Q: What does PET-OMat-S (machine-learned potential) give for B1 Bi2 In1 in R3m?
A: The volume of the unit cell (hexagonal axes) is 339.1 Å³ and the number of formula units Z is 3.